First-principles data

Compound; Space group; Functional; Result
CdI2; R-3m; r2SCAN+rVV10; "mean Bader basin volume (Cd) 18.6 Å³; mean Bader basin volume (I) 44.4 Å³"
TlMnFeCl6; #149; r2SCAN+U+rVV10; "mean Bader basin volume (Tl) 32.4 Å³; mean Bader basin volume (Mn) 11.2 Å³; mean Bader basin volume (Fe) 9.2 Å³; mean Bader basin volume (Cl) 30.7 Å³"
TlAgInBr5; #15; r2SCAN+rVV10; "mean Bader basin volume (Tl) 32.7 Å³; mean Bader basin volume (Ag) 21.9 Å³; mean Bader basin volume (In) 19.4 Å³; mean Bader basin volume (Br) 38.4 Å³"
Sr3La2PuN6; #12; r2SCAN; "mean Bader basin volume (Sr) 18.1 Å³; mean Bader basin volume (La) 19.9 Å³; mean Bader basin volume (Pu) 15.5 Å³; mean Bader basin volume (N) 17.0 Å³"
Sr3Ta6Si4O26; #189; r2SCAN; "mean Bader basin volume (Sr) 17.4 Å³; mean Bader basin volume (Ta) 8.9 Å³; mean Bader basin volume (Si) 2.8 Å³; mean Bader basin volume (O) 15.3 Å³"
La6BiO12; R-3; r2SCAN; "mean Bader basin volume (La) 18.9 Å³; mean Bader basin volume (Bi) 13.4 Å³; mean Bader basin volume (O) 15.6 Å³"
Zr2Ni6Rh; C2/m; r2SCAN; "mean Bader basin volume (Zr) 13.1 Å³; mean Bader basin volume (Ni) 12.7 Å³; mean Bader basin volume (Rh) 16.2 Å³"
LaEuCuO4; #107; r2SCAN+U; "mean Bader basin volume (La) 17.7 Å³; mean Bader basin volume (Eu) 14.7 Å³; mean Bader basin volume (Cu) 12.0 Å³; mean Bader basin volume (O) 12.8 Å³"
SrCaZrTiO6; #216; r2SCAN; "mean Bader basin volume (Sr) 16.3 Å³; mean Bader basin volume (Ca) 13.3 Å³; mean Bader basin volume (Zr) 9.5 Å³; mean Bader basin volume (Ti) 6.5 Å³; mean Bader basin volume (O) 13.8 Å³"
Na6TeO6; #148; r2SCAN; "mean Bader basin volume (Na) 8.8 Å³; mean Bader basin volume (Te) 9.0 Å³; mean Bader basin volume (O) 17.4 Å³"
Li4MgCd3; P-4m2; r2SCAN; "mean Bader basin volume (Li) 4.1 Å³; mean Bader basin volume (Mg) 13.2 Å³; mean Bader basin volume (Cd) 40.5 Å³"
HfSnSe3; #62; r2SCAN+rVV10; "mean Bader basin volume (Hf) 13.2 Å³; mean Bader basin volume (Sn) 26.5 Å³; mean Bader basin volume (Se) 31.5 Å³"
TmPt3; Pm-3m; r2SCAN; "mean Bader basin volume (Tm) 12.1 Å³; mean Bader basin volume (Pt) 18.2 Å³"
CeAg2Se3; #11; r2SCAN+rVV10; "mean Bader basin volume (Ag) 20.0 Å³; mean Bader basin volume (Ce) 19.5 Å³; mean Bader basin volume (Se) 28.0 Å³"
Ca2Bi2O5; #2; r2SCAN; "mean Bader basin volume (Ca) 12.3 Å³; mean Bader basin volume (Bi) 22.6 Å³; mean Bader basin volume (O) 16.0 Å³"
La4NS3; #139; r2SCAN; "mean Bader basin volume (La) 22.4 Å³; mean Bader basin volume (N) 19.9 Å³; mean Bader basin volume (S) 27.5 Å³"
Eu2GeSe4; P21; r2SCAN+rVV10; "mean Bader basin volume (Eu) 20.9 Å³; mean Bader basin volume (Ge) 14.9 Å³; mean Bader basin volume (Se) 33.5 Å³"
RbTlZrBr6; #163; r2SCAN+rVV10; "mean Bader basin volume (Rb) 29.2 Å³; mean Bader basin volume (Tl) 33.9 Å³; mean Bader basin volume (Zr) 12.7 Å³; mean Bader basin volume (Br) 41.3 Å³"
La2Ru3RhGe4; #115; r2SCAN; "mean Bader basin volume (La) 21.2 Å³; mean Bader basin volume (Ru) 18.9 Å³; mean Bader basin volume (Rh) 19.2 Å³; mean Bader basin volume (Ge) 17.4 Å³"
Zn2GaSiAs4; I-42m; r2SCAN; "mean Bader basin volume (Zn) 15.9 Å³; mean Bader basin volume (Ga) 16.6 Å³; mean Bader basin volume (Si) 13.8 Å³; mean Bader basin volume (As) 28.3 Å³"
TiTa2S6; #12; r2SCAN+rVV10; "mean Bader basin volume (Ti) 8.8 Å³; mean Bader basin volume (Ta) 12.0 Å³; mean Bader basin volume (S) 24.3 Å³"
Y2Pt3Ge; R-3m; r2SCAN; "mean Bader basin volume (Y) 14.6 Å³; mean Bader basin volume (Pt) 21.8 Å³; mean Bader basin volume (Ge) 16.1 Å³"
TlTa3O6(SeO3)2; P-3m1; r2SCAN; "mean Bader basin volume (Tl) 31.6 Å³; mean Bader basin volume (Ta) 9.1 Å³; mean Bader basin volume (Se) 14.6 Å³; mean Bader basin volume (O) 15.3 Å³"
K2Li3GaO4; #14; r2SCAN; "mean Bader basin volume (K) 17.9 Å³; mean Bader basin volume (Li) 3.0 Å³; mean Bader basin volume (Ga) 9.1 Å³; mean Bader basin volume (O) 17.1 Å³"
NbPd2Au; #6; r2SCAN; "mean Bader basin volume (Nb) 13.0 Å³; mean Bader basin volume (Pd) 16.2 Å³; mean Bader basin volume (Au) 18.3 Å³"
Fr2CrBr4; #139; r2SCAN+U+rVV10; "mean Bader basin volume (Fr) 43.0 Å³; mean Bader basin volume (Cr) 12.4 Å³; mean Bader basin volume (Br) 37.4 Å³"
PdPtAuZn; #99; r2SCAN; "mean Bader basin volume (Pd) 15.7 Å³; mean Bader basin volume (Pt) 17.5 Å³; mean Bader basin volume (Au) 17.2 Å³; mean Bader basin volume (Zn) 10.2 Å³"
LaPdSb; #194; r2SCAN+rVV10; "mean Bader basin volume (La) 22.5 Å³; mean Bader basin volume (Pd) 23.6 Å³; mean Bader basin volume (Sb) 29.5 Å³"
RbC2O2; #12; r2SCAN; "mean Bader basin volume (Rb) 26.1 Å³; mean Bader basin volume (C) 8.3 Å³; mean Bader basin volume (O) 18.5 Å³"
Y5Mn2C7; #65; r2SCAN; "mean Bader basin volume (Y) 14.3 Å³; mean Bader basin volume (Mn) 12.9 Å³; mean Bader basin volume (C) 14.5 Å³"
CsP4H7; P1; r2SCAN; "mean Bader basin volume (Cs) 38.6 Å³; mean Bader basin volume (P) 24.4 Å³; mean Bader basin volume (H) 10.6 Å³"
Fr2U3S8; #12; r2SCAN+rVV10; "mean Bader basin volume (Fr) 44.2 Å³; mean Bader basin volume (U) 19.1 Å³; mean Bader basin volume (S) 34.2 Å³"